First-principles data

| Crystal | Space group | Method | Remark | Result | observed |
|---|---|---|---|---|---|
| monoclinic BaSr2PtO6 | #14 | DFT (r2SCAN) | - | E above hull 110 meV per atom; crystal binding energy relative to isolated atoms 4.85 eV atom⁻¹; density of states at the Fermi level 0.46 per eV per atom; bare Sommerfeld coefficient 10.9 mJ/(mol K²); theoretical density 6.39 g/cm^3; formation energy with SOC -2.034 eV atom⁻¹ | - |
| monoclinic La4Pd2In5 | #10 | DFT (r2SCAN) | - | E above hull 91 meV per atom; crystal binding energy relative to isolated atoms 3.97 eV atom⁻¹; density of states at the Fermi level 0.65 per eV per atom; bare Sommerfeld coefficient 16.9 mJ/(mol K²); theoretical density 7.36 g/cm^3 | - |
| chalcopyrite InGaP2 | I-42d | DFT (r2SCAN) | - | C_V at 50 K 23.6 J/(mol K); C_V at 100 K 48.4 J/(mol K); C_V at 200 K 78.0 J/(mol K); C_V at 298 K 88.4 J/(mol K); C_V at 600 K 96.8 J/(mol K); C_V at 1000 K 98.8 J/(mol K) | - |
| tetragonal Ni4FeAl5 | #123 | PBEsol+DMFT | - | γ 12.99 mJ/(mol K²) | - |
| tetragonal Ba5Ga3 | #140 | DFT (r2SCAN) | - | E above hull 24 meV per atom; crystal binding energy relative to isolated atoms 2.69 eV atom⁻¹; density of states at the Fermi level 0.99 per eV per atom; bare Sommerfeld coefficient 18.64 mJ/(mol K²); theoretical density 4.58 g/cm^3 | - |
| double perovskite NaGdMgWO6 | - | DFT (r2SCAN) | - | C_V at 50 K 29 J/(mol K); C_V at 100 K 81 J/(mol K); C_V at 200 K 154 J/(mol K); C_V at 298 K 192 J/(mol K); C_V at 600 K 231 J/(mol K); C_V at 1000 K 242 J/(mol K) | - |
| Si0.493C0.507:H glass (25 at.% H, 1.793 g/cm3) | - | r2SCAN+rVV10 | a learned potential made the glass | vibrational entropy (300 K) 1.100 k_B per atom; zero-point energy (ZPE) 140 meV per atom | - |
| orthorhombic LaY2Ru | #62 | DFT (r2SCAN) | - | E above hull 0.0 meV per atom; crystal binding energy relative to isolated atoms 4.91 eV atom⁻¹; density of states at the Fermi level 0.92 per eV per atom; bare Sommerfeld coefficient 8.72 mJ/(mol K²); theoretical density 6.11 g/cm^3 | - |
| rhombohedral Cd5Te4S | #160 | r2SCAN+rVV10 | - | C_V at 50 K 124 J/(mol K); C_V at 100 K 195 J/(mol K); C_V at 200 K 233 J/(mol K); C_V at 298 K 242 J/(mol K); C_V at 600 K 247 J/(mol K); C_V at 1000 K 249 J/(mol K) | - |
| tetragonal SrCa2Au2 | #127 | DFT (r2SCAN) | - | E above hull 54 meV per atom; crystal binding energy relative to isolated atoms 3.24 eV atom⁻¹; density of states at the Fermi level 0.79 per eV per atom; bare Sommerfeld coefficient 9.30 mJ/(mol K²); theoretical density 6.52 g/cm^3; formation energy with SOC -0.688 eV atom⁻¹ | - |
| rhombohedral BaPd2Ga | #166 | PBEsol+DMFT | - | γ 4.492 mJ/(mol K²) | - |
| tetragonal Ba2In3Al5 | #115 | DFT (r2SCAN) | - | E above hull 22 meV per atom; crystal binding energy relative to isolated atoms 3.27 eV atom⁻¹; density of states at the Fermi level 0.22 per eV per atom; bare Sommerfeld coefficient 5.2 mJ/(mol K²); theoretical density 4.82 g/cm^3 | - |
| Ba2SrCaS4 | P2/m | r2SCAN+rVV10 | - | 50 K vibrational entropy 29.6 J/(mol K); 100 K vibrational entropy 96.8 J/(mol K); 200 K vibrational entropy 207.2 J/(mol K); 298 K vibrational entropy 280.8 J/(mol K); 600 K vibrational entropy 416.0 J/(mol K); 1000 K vibrational entropy 517.6 J/(mol K) | - |
| orthorhombic TbNiGe | #62 | DFT (r2SCAN) | - | E above hull 0.0 meV per atom; density of states at the Fermi level 0.59 per eV per atom; bare Sommerfeld coefficient 4.14 mJ/(mol K²); theoretical density 9.08 g/cm^3 | - |
| tetragonal Li2BeSiS4 | #82 | DFT (r2SCAN) | - | C_V at 50 K 21.6 J/(mol K); C_V at 100 K 64.8 J/(mol K); C_V at 200 K 129.6 J/(mol K); C_V at 298 K 160.0 J/(mol K); C_V at 600 K 188.0 J/(mol K); C_V at 1000 K 195.2 J/(mol K) | - |
| trigonal WTaCo8Al2 | #156 | PBEsol+DMFT | - | γ 67.24 mJ/(mol K²) | - |
| orthorhombic Ca2SnO4 | #55 | r2SCAN, harmonic | - | ratio of the frequencies just above and just below the lowest phonon gap in r2SCAN (1 for a gapless spectrum) 1; DFT-r2SCAN zero point energy 62.0 meV per atom; vibrational entropy S_vib at 298 K (r2SCAN) 131.6 J/(mol K) | standard entropy 128.3 J/(mol K) (298 K) |
| hexagonal MnPt3 | #194 | DFT (r2SCAN) | - | E above hull 39 meV per atom; crystal binding energy relative to isolated atoms 5.54 eV atom⁻¹; density of states at the Fermi level 0.70 per eV per atom; bare Sommerfeld coefficient 6.56 mJ/(mol K²); theoretical density 17.76 g/cm^3; formation energy with SOC -0.455 eV atom⁻¹ | - |
| Hf4VZn3 | P4/mmm | DFT (r2SCAN) | - | E above hull 0.0 meV per atom; crystal binding energy relative to isolated atoms 4.52 eV atom⁻¹; density of states at the Fermi level 0.30 per eV per atom; bare Sommerfeld coefficient 5.76 mJ/(mol K²); theoretical density 11.11 g/cm^3; formation energy with SOC -0.205 eV atom⁻¹ | - |
| tetragonal Sr4Fe3RuO12 | #123 | DFT (r2SCAN) | - | E above hull 5 meV per atom; crystal binding energy relative to isolated atoms 5.33 eV atom⁻¹; density of states at the Fermi level 0.03 per eV per atom; bare Sommerfeld coefficient 1.4 mJ/(mol K²); theoretical density 5.78 g/cm^3 | - |
| Ca4IrSn8 | Pmm2 | DFT (r2SCAN) | - | E above hull 115 meV per atom; crystal binding energy relative to isolated atoms 3.65 eV atom⁻¹; density of states at the Fermi level 0.51 per eV per atom; bare Sommerfeld coefficient 15.6 mJ/(mol K²); theoretical density 6.22 g/cm^3; formation energy with SOC -0.456 eV atom⁻¹ | - |
| orthorhombic CrRhO4 | #65 | r2SCAN+U | - | E above hull 4 meV per atom; density of states at the Fermi level 0.19 per eV per atom; bare Sommerfeld coefficient 2.70 mJ/(mol K²); theoretical density 6.08 g/cm^3 | - |
| amorphous Ga74Sn26 oxide | - | r2SCAN+rVV10 | a learned potential made the glass | vibrational entropy (300 K) 2.29 k_B per atom; zero-point energy (ZPE) 70.8 meV per atom | - |
| tetragonal CoNi9Rh2 | #123 | DFT (r2SCAN) | - | E above hull 18 meV per atom; crystal binding energy relative to isolated atoms 4.78 eV atom⁻¹; density of states at the Fermi level 1.01 per eV per atom; bare Sommerfeld coefficient 28.7 mJ/(mol K²); theoretical density 9.76 g/cm^3 | - |
| orthorhombic NiRuRh2 | #47 | DFT (r2SCAN) | - | E above hull 48 meV per atom; crystal binding energy relative to isolated atoms 5.41 eV atom⁻¹; density of states at the Fermi level 1.05 per eV per atom; bare Sommerfeld coefficient 9.88 mJ/(mol K²); theoretical density 11.73 g/cm^3 | - |
| Hf4C2AsSe | P-6m2 | DFT (r2SCAN) | - | E above hull 10 meV per atom; crystal binding energy relative to isolated atoms 6.96 eV atom⁻¹; density of states at the Fermi level 0.30 per eV per atom; bare Sommerfeld coefficient 5.68 mJ/(mol K²); theoretical density 11.7 g/cm^3; formation energy with SOC -1.204 eV atom⁻¹ | - |
| SrPd4Sn2 | I4/mcm | DFT (r2SCAN) | - | E above hull 0.0 meV per atom; crystal binding energy relative to isolated atoms 4.21 eV atom⁻¹; density of states at the Fermi level 0.38 per eV per atom; bare Sommerfeld coefficient 6.30 mJ/(mol K²); theoretical density 8.81 g/cm^3; formation energy with SOC -0.673 eV atom⁻¹ | - |
| monoclinic V4Se3S5 | #8 | PBEsol+DMFT | - | γ 38.76 mJ/(mol K²) | - |
| hexagonal TiWInC | #187 | PBEsol+DMFT | - | γ 5.216 mJ/(mol K²) | - |
| Co2AlSi | Fm-3m | PBEsol+DMFT | - | γ 22.068 mJ/(mol K²) | - |
| MgMoF6 | R-3 | r2SCAN+U | - | 50 K vibrational entropy 13.6 J/(mol K); 100 K vibrational entropy 50.4 J/(mol K); 200 K vibrational entropy 127.2 J/(mol K); 298 K vibrational entropy 188.0 J/(mol K); 600 K vibrational entropy 312.8 J/(mol K); 1000 K vibrational entropy 412.0 J/(mol K) | - |
| tetragonal Ta2MoZn | #123 | PBEsol+DMFT | - | γ 3.304 mJ/(mol K²) | - |